Pd5AuP in P4/mmm by PBEsol+DMFT => γ 7.525 mJ/(mol K²)
AgCuGe2Te4 in Fmm2 by r2SCAN+rVV10 => formation energy relative to the convex hull 81 meV atom⁻¹, atomization energy per atom 3.18 eV per atom, total DOS at the Fermi energy 0.23 per eV per atom, γ_band 4.32 mJ/(mol K²), mass density 6.03 g/cm3, SOC-corrected formation energy 0.004 eV per atom
Co4GeSi3 in R3, double counting: fixed, bands: r2scan, kelvin: 600 by r2SCAN+DMFT at 600 K with a fixed double counting => magnetic-ion share of the DMFT DOS at the gap edge where that share is smaller (0 if gapless or if a wide band sets the gap) 0.00 %, electronic heat capacity coefficient by DMFT 4.0 mJ/(mol K²)
Ag5ZnGa2 in Pbam by r2SCAN meta-GGA => formation energy relative to the convex hull 51 meV atom⁻¹, atomization energy per atom 2.67 eV per atom, total DOS at the Fermi energy 0.28 per eV per atom, γ_band 5.20 mJ/(mol K²), mass density 9.33 g/cm3
MgRh2In in Fm-3m by PBEsol+DMFT => γ 3.548 mJ/(mol K²)
amorphous Fe64Si16Ta20 alloy by r2SCAN meta-GGA (remark: a learned potential made the glass; some cells are partly ordered) => lattice vibrational entropy at 300 K 3.58 k_B per atom, zero-point vibrational energy (ZPVE) 38.0 meV atom⁻¹
HfZrO in P3m1 by r2SCAN meta-GGA => formation energy relative to the convex hull 72 meV atom⁻¹, atomization energy per atom 6.85 eV per atom, total DOS at the Fermi energy 0.24 per eV per atom, γ_band 1.71 mJ/(mol K²), mass density 10.08 g/cm3, SOC-corrected formation energy -1.884 eV per atom
Ca2CuZnO4 in P4/mmm by PBEsol+DMFT (remark: doubtful: the run may have ended in a false, metastable or unconverged electronic or spin state) => γ 6.816 mJ/(mol K²)
MoRh8 in I4/mmm, -3% (001) biaxial strain by PBEsol+DMFT => γ 29.115 mJ/(mol K²)
Cu5Al in Cmmm by r2SCAN meta-GGA => formation energy relative to the convex hull 9 meV atom⁻¹, atomization energy per atom 3.97 eV per atom, total DOS at the Fermi energy 0.29 per eV per atom, γ_band 4.08 mJ/(mol K²), mass density 8.04 g/cm3
niobium gallium carbide MAX phase (Nb2GaC) by PBEsol+DMFT => γ 4.568 mJ/(mol K²)
IrNiSn4 in P4/mmm by PBEsol+DMFT => γ 5.352 mJ/(mol K²)
CrBe12 in I4/mmm by r2SCAN meta-GGA => entropy of lattice vibrations at 50 K 1 J/(mol K), entropy of lattice vibrations at 100 K 12 J/(mol K), entropy of lattice vibrations at 200 K 66 J/(mol K), entropy of lattice vibrations at 298 K 134 J/(mol K), entropy of lattice vibrations at 600 K 308 J/(mol K), entropy of lattice vibrations at 1000 K 462 J/(mol K)
Li4Pr3Ge4 in Immm by r2SCAN meta-GGA => formation energy relative to the convex hull 0.0 meV atom⁻¹, total DOS at the Fermi energy 0.24 per eV per atom, γ_band 6.3 mJ/(mol K²), mass density 5.41 g/cm3
Sr3CaMn2O8 in P4mm by r2SCAN+U => molar heat capacity at constant volume at 50 K 38 J/(mol K), molar heat capacity at constant volume at 100 K 120 J/(mol K), molar heat capacity at constant volume at 200 K 231 J/(mol K), molar heat capacity at constant volume at 298 K 281 J/(mol K), molar heat capacity at constant volume at 600 K 329 J/(mol K), molar heat capacity at constant volume at 1000 K 342 J/(mol K)
PtSn with Pd on 5 of 10 Pt sites by r2SCAN meta-GGA => volume change relative to the constituent elements -5.22 %, heat of formation (ΔH_form) -0.623 eV/atom, energy with respect to the most stable combination of other phases -0.00030 eV/atom
Sc3IrGa3Sn2 in P-62m by r2SCAN meta-GGA => formation energy relative to the convex hull 28 meV atom⁻¹, atomization energy per atom 4.50 eV per atom, total DOS at the Fermi energy 0.26 per eV per atom, γ_band 5.58 mJ/(mol K²), mass density 7.30 g/cm3, SOC-corrected formation energy -0.698 eV per atom
Sr2CaPd8Pt in R-3m by r2SCAN meta-GGA => formation energy relative to the convex hull 30 meV atom⁻¹, atomization energy per atom 4.25 eV per atom, total DOS at the Fermi energy 0.73 per eV per atom, γ_band 20.8 mJ/(mol K²), mass density 9.19 g/cm3, SOC-corrected formation energy -0.562 eV per atom
Ni2Si in Fm-3m by PBEsol+DMFT => γ 6.729 mJ/(mol K²)
Ba3Cu2O5 in Immm by r2SCAN meta-GGA => entropy of lattice vibrations at 50 K 24 J/(mol K), entropy of lattice vibrations at 100 K 83 J/(mol K), entropy of lattice vibrations at 200 K 194 J/(mol K), entropy of lattice vibrations at 298 K 278 J/(mol K), entropy of lattice vibrations at 600 K 441 J/(mol K), entropy of lattice vibrations at 1000 K 566 J/(mol K)
Y2In in P6_3/mmc by r2SCAN meta-GGA => entropy of lattice vibrations at 50 K 20.4 J/(mol K), entropy of lattice vibrations at 100 K 54.9 J/(mol K), entropy of lattice vibrations at 200 K 101.1 J/(mol K), entropy of lattice vibrations at 298 K 129.9 J/(mol K), entropy of lattice vibrations at 600 K 181.5 J/(mol K), entropy of lattice vibrations at 1000 K 219.6 J/(mol K)
Co2TiGe in Fm-3m by r2SCAN+DMFT at 600 K with a fixed double counting => magnetic-ion share of the DMFT DOS at the gap edge where that share is smaller (0 if gapless or if a wide band sets the gap) 0.00 %, electronic heat capacity coefficient by DMFT 24 mJ/(mol K²)
Sc2RuSi2 in C2/m by r2SCAN meta-GGA => formation energy relative to the convex hull 2 meV atom⁻¹, atomization energy per atom 5.67 eV per atom, total DOS at the Fermi energy 0.55 per eV per atom, γ_band 6.55 mJ/(mol K²), mass density 4.79 g/cm3
Sc4Mg3Al in P4/mmm by r2SCAN meta-GGA => formation energy relative to the convex hull 15 meV atom⁻¹, atomization energy per atom 3.26 eV per atom, total DOS at the Fermi energy 0.74 per eV per atom, γ_band 13.92 mJ/(mol K²), mass density 2.62 g/cm3
LaRhPd4 in Cmmm by r2SCAN meta-GGA => formation energy relative to the convex hull 51 meV atom⁻¹, atomization energy per atom 4.82 eV per atom, total DOS at the Fermi energy 0.79 per eV per atom, γ_band 11.10 mJ/(mol K²), mass density 10.17 g/cm3
Ta2W3Mo4 in P-3m1 by r2SCAN meta-GGA => formation energy relative to the convex hull 0.0 meV atom⁻¹, atomization energy per atom 7.06 eV per atom, total DOS at the Fermi energy 0.41 per eV per atom, γ_band 8.73 mJ/(mol K²), mass density 14.82 g/cm3, SOC-corrected formation energy -0.129 eV per atom
NiCoRhO4 in P4_122 by r2SCAN+U => entropy of lattice vibrations at 50 K 4.9 J/(mol K), entropy of lattice vibrations at 100 K 24.5 J/(mol K), entropy of lattice vibrations at 200 K 77.0 J/(mol K), entropy of lattice vibrations at 298 K 125.3 J/(mol K), entropy of lattice vibrations at 600 K 231.0 J/(mol K), entropy of lattice vibrations at 1000 K 316.4 J/(mol K)
Ti2BiSb3 in Fmm2 by PBEsol+DMFT => γ 4.650 mJ/(mol K²)
CsTlPb in Cm by r2SCAN meta-GGA => molar heat capacity at constant volume at 50 K 61.2 J/(mol K), molar heat capacity at constant volume at 100 K 70.8 J/(mol K), molar heat capacity at constant volume at 200 K 73.8 J/(mol K), molar heat capacity at constant volume at 298 K 74.4 J/(mol K), molar heat capacity at constant volume at 600 K 74.7 J/(mol K), molar heat capacity at constant volume at 1000 K 74.7 J/(mol K)
VFeIrAl in F-43m by r2SCAN meta-GGA => formation energy relative to the convex hull 36 meV atom⁻¹, atomization energy per atom 5.58 eV per atom, total DOS at the Fermi energy 0.38 per eV per atom, γ_band 3.60 mJ/(mol K²), mass density 10.4 g/cm3, SOC-corrected formation energy -0.568 eV per atom
Ge8Se7S in P-1 by r2SCAN+rVV10 => entropy of lattice vibrations at 50 K 91 J/(mol K), entropy of lattice vibrations at 100 K 243 J/(mol K), entropy of lattice vibrations at 200 K 470 J/(mol K), entropy of lattice vibrations at 298 K 619 J/(mol K), entropy of lattice vibrations at 600 K 891 J/(mol K), entropy of lattice vibrations at 1000 K 1094 J/(mol K)
Pt3In2 with Zn on 2 of 8 In sites by r2SCAN meta-GGA => volume change relative to the constituent elements -1.16 %, heat of formation (ΔH_form) -0.533 eV/atom, energy with respect to the most stable combination of other phases 0.040 eV/atom